* K<sub>4</sub>BaP<sub>2</sub>S<sub>8</sub> in Ibam: r²SCAN+rVV10 mean Bader charge (K) 0.84 e, mean Bader charge (Ba) 1.49 e, mean Bader charge (P) 1.62 e, mean Bader charge (S) -1.01 e
* MgZnSe<sub>2</sub> in I-42d, H<sub>i</sub>: DD-RSH-CAM transition level above valence band (+1/-1) 2.33 eV, transition level below conduction band (+1/-1) 1.51 eV
* FePS in P21/c: r2SCAN vibrational free energy (50 K) 63 meV/atom, vibrational free energy (100 K) 62 meV/atom, vibrational free energy (200 K) 56 meV/atom, vibrational free energy (298 K) 43 meV/atom, vibrational free energy (600 K) -35 meV/atom, vibrational free energy (1000 K) -196 meV/atom
* Y<sub>5</sub>PtCu<sub>4</sub> in P4/mmm: r2SCAN nearest neighbours (Y–Cu) 2.99 Å, nearest neighbours (Y–Pt) 3.00 Å
* disilver sulfide in Cmcm: r2SCAN computed band gap 1.5 eV [experimental value: Ag2S (P21/c): band gap 1.1 eV (approximate)]
* zinc-blende gallium(III) antimonide in F-43m, -2.4% equibiaxial strain in (001), other strain components zero: HSE06 computed smallest direct gap 0.970 eV [experimental value: unstrained GaSb (cubic, F-43m): band gap 0.7 eV (300 K)]
* LaCrSnO<sub>6</sub> in P-31c: r²SCAN+U energy above hull 171 meV/atom, density 5.61 g/cm³, formation energy with spin-orbit coupling -2.342 eV/atom
* CaMg<sub>5</sub>Sb<sub>4</sub> in P-3m1, recoil-free γ-ray resonance absorption by antimony-121: r²SCAN+rVV10 mean isomer shift against InSb 1.45 mm/s
* silicon(IV) oxide in P2<sub>1</sub>/c, electrons as charge carriers: r²SCAN with spin–orbit coupling highest power factor over relaxation time (300 K) 3.1 ×10¹⁰ W/(m K² s), highest power factor over relaxation time (600 K) 8.6 ×10¹⁰ W/(m K² s), highest power factor over relaxation time (900 K) 16 ×10¹⁰ W/(m K² s)
* CsZnAs in P-6m2: r2SCAN formation energy -0.6 eV/atom
* In4NAs3 in Pmm2, +0.75% biaxial strain in the (001) plane: PBEsol density of states within about 0.2 eV of the Fermi level 0.047 states/eV per atom, energy relative to the unstrained cell 0.571 meV/atom, mean in-plane stress, positive in tension 0.559 GPa
* Fr<sub>2</sub>RbEuCl<sub>6</sub> in R-3m: r²SCAN+rVV10 volume 38 Å³/atom
* Ba<sub>2</sub>CaPd<sub>3</sub>O<sub>6</sub> in Fmmm, H<sub>i</sub>: r²SCAN with HSE06 band edges (remark: further charges may be stable) zero phonon line (hole capture at charge 0) 1.78 eV
* NbAl2 in Cmmm: r2SCAN mean Bader charge (Nb) -0.35 e, mean Bader charge (Al) 0.18 e
* In<sub>3</sub>Ga<sub>3</sub>Se<sub>2</sub>STe<sub>3</sub> in P1: r²SCAN+D3(BJ) density 5.392 g/cm³, mean distance to the nearest neighbour 2.529 Å, lattice constant a 6.788 Å, lattice constant b 6.796 Å, lattice constant c 8.195 Å, mean distance from Se to its 3 nearest neighbours 2.616 Å
* BeSiP2 in I-42d: r2SCAN (remark: without LO-TO splitting) highest zone-center phonon 595 cm-1
* Ni<sub>3</sub>Nb(PO<sub>4</sub>)<sub>4</sub> in Pm: r²SCAN+U formation energy -2.2 eV/atom
* Y<sub>2</sub>CuAuO<sub>4</sub> in P-6m2, temperature: 600 K: r2SCAN frequency below which heat is carried in 100 nm grains (50%) 74 cm-1, frequency below which heat is carried in 100 nm grains (90%) 227 cm-1
* gallium(III) iodide in P2<sub>1</sub>/c: r²SCAN+rVV10 vibrational free energy (50 K) 15 meV/atom, vibrational free energy (100 K) 5 meV/atom, vibrational free energy (200 K) -31 meV/atom, vibrational free energy (298 K) -79 meV/atom, vibrational free energy (600 K) -269 meV/atom, vibrational free energy (1000 K) -581 meV/atom
* CaLaAgSn in F-43m: r2SCAN absorption of a small sphere in water (400 to 700 nm) 17 μm²/μm³, absorption of a small sphere in water (700 to 1350 nm) 6.6 μm²/μm³
* Pt3C in C2/m: r2SCAN formation energy 0.1 eV/atom
* hexagonal ZrB<sub>2</sub>(10-11)/trigonal MgAl<sub>2</sub>C<sub>2</sub>(0001) interface: r²SCAN+rVV10 shortest distance across 2.22 Å, interface dipole 0.34 eV
* KNaBeCl<sub>4</sub> in P2<sub>1</sub>/m: HSE06 computed band gap 6.9 eV
* HfSiO4 in I41/amd, Hf 4f core level, reference: hafnium, in space group 194: r2SCAN binding energy from the valence band top 14.70 eV, binding energy shift 0.50 eV, initial state part of the shift -1.66 eV, screening part of the shift 2.15 eV